Calculated properties

[r2SCAN] Pd₁₇Se₂ (Amm2): ρ_calc = 10.63 g/cm³, energy above the lowest-energy combination of other phases = 36 meV/atom, cohesive energy of the solid = 3.99 eV atom⁻¹, D(EF) = 1.16 per eV per atom
[r2SCAN] Ba4V2O8Te (R-3m): ρ_calc = 4.83 g/cm³, energy above the lowest-energy combination of other phases = 72 meV/atom, cohesive energy of the solid = 5.77 eV atom⁻¹
[r²SCAN+rVV10] amorphous Zn₃₀.₉Ga₁₁.₅In₃.₇O₅₃.₈ (remark: a learned potential made the glass): density d = 5.55 g/cm³
[r²SCAN+D4] SbN (Pnma): ρ_calc = 5.89 g/cm³
[r²SCAN+rVV10] AgRuS3 (P3m1): ρ_calc = 5.76 g/cm³, energy above the lowest-energy combination of other phases = 315 meV/atom, cohesive energy of the solid = 3.99 eV atom⁻¹, D(EF) = 0.73 per eV per atom
[r2SCAN] ScPtGa (Pnma): ρ_calc = 9.93 g/cm³, energy above the lowest-energy combination of other phases = -67 meV/atom, cohesive energy of the solid = 5.33 eV atom⁻¹, D(EF) = 0.43 per eV per atom
[r²SCAN+rVV10] C15 Laves phase BaPd₂: ρ_calc = 9.23 g/cm³, energy above the lowest-energy combination of other phases = -90 meV/atom, cohesive energy of the solid = 4.36 eV atom⁻¹, D(EF) = 0.17 per eV per atom
[r2SCAN] FeBP glass (atomic ratio Fe:B:P = 81:14:5) (remark: a learned potential made the glass): volumetric mass density = 7.300 g/cm³, average CN = 12.185, average bond length = 2.496 Å, formation energy = 0.001 eV atom⁻¹
[r2SCAN] Mo₂Si₂V (P4/mbm): ρ_calc = 7.156 g/cm³, mean nearest-neighbour distance = 2.471 Å, lattice parameter along the a axis = 6.456 Å, cell length c = 3.329 Å, average distance from the Mo site to its 6 nearest neighbors = 2.530 Å
[r²SCAN+rVV10] amorphous GaGeS (atomic ratio Ga:Ge:S = 20:18:62) (remark: a learned potential made the glass): density d = 3.14 g/cm³
[PBEsol] NiPd3Cu2 (Cmmm): ρ_calc = 10.85 g/cm³, energy above the lowest-energy combination of other phases = 36 meV/atom, D(EF) = 0.87 per eV per atom
[r²SCAN+rVV10] AlCuHg₂S₄ (I4̄): ρ_calc = 5.99 g/cm³, energy above the lowest-energy combination of other phases = 19 meV/atom, cohesive energy of the solid = 3.28 eV atom⁻¹
[r2SCAN] BaCu₄O₅ (P4/m): ρ_calc = 5.27 g/cm³, energy above the lowest-energy combination of other phases = 37 meV/atom, cohesive energy of the solid = 4.35 eV atom⁻¹
[rev-vdW-DF2] CY₃ (Immm): ρ_calc = 4.63 g/cm³, energy above the lowest-energy combination of other phases = 57 meV/atom, D(EF) = 1.39 per eV per atom
[r2SCAN] Cu₃Ta (P6₃/mmc): ρ_calc = 11.72 g/cm³, mean nearest-neighbour distance = 2.581 Å, lattice parameter along the a axis = 5.408 Å, cell length c = 4.158 Å, average distance from the Cu site to its 12 nearest neighbors = 2.646 Å
[HSE06] AuF₆Rb₂Rh (Fm3̄m): ρ_calc = 5.615 g/cm³, mean nearest-neighbour distance = 2.261 Å, lattice parameter along the a axis = 8.844 Å, average distance from the Au site to its 6 nearest neighbors = 2.437 Å
[PBEsol] Ag₂HgSSiTe₃ (Cm): ρ_calc = 6.339 g/cm³, mean nearest-neighbour distance = 2.451 Å, lattice parameter along the a axis = 8.867 Å, b-axis lattice constant = 8.650 Å, cell length c = 7.277 Å, β angle of the conventional unit cell = 126.2 degrees
[LDA] Pd₂Ta (Immm): ρ_calc = 14.63 g/cm³, energy above the lowest-energy combination of other phases = -25 meV/atom, D(EF) = 0.57 per eV per atom
[r2SCAN] amorphous NiMoN (atomic ratio Ni:Mo:N = 76:14:10) (remark: a learned potential made the glass; some cells are partly ordered): density d = 8.92 g/cm³
[r2SCAN] LiGaSe₂ (lithium gallium diselenide) (P4̄m2): ρ_calc = 4.230 g/cm³, mean nearest-neighbour distance = 2.448 Å, lattice parameter along the a axis = 3.907 Å, cell length c = 6.034 Å, average distance from the Li site to its 4 nearest neighbors = 2.510 Å [measured: LiGaSe2 (Pna21): density 4.24 g/cm³ (single crystal, calculated from X-ray cell)]
[r²SCAN+rVV10] NiP (nickel monophosphide) (Pbca): ρ_calc = 6.01 g/cm³, energy above the lowest-energy combination of other phases = 19 meV/atom, cohesive energy of the solid = 4.71 eV atom⁻¹, D(EF) = 0.28 per eV per atom
[r²SCAN+rVV10] amorphous Al₃₂.₁Zr₆.₆O₆₁.₃ (remark: a learned potential made the glass): volumetric mass density = 3.782 g/cm³, Young's modulus E = 171.300 GPa, average cation coordination number = 5.017, average bond length = 1.890 Å, formation energy = -3.308 eV atom⁻¹
[r2SCAN] ZrNiTa glass (atomic ratio Zr:Ni:Ta = 62:21:17) (remark: a learned potential made the glass): volumetric mass density = 8.438 g/cm³, average CN = 12.398, average bond length = 3.037 Å, formation energy = -0.042 eV atom⁻¹
[r2SCAN] Sr3BiO5 (P21/c): ρ_calc = 5.91 g/cm³, energy above the lowest-energy combination of other phases = 17 meV/atom, cohesive energy of the solid = 4.86 eV atom⁻¹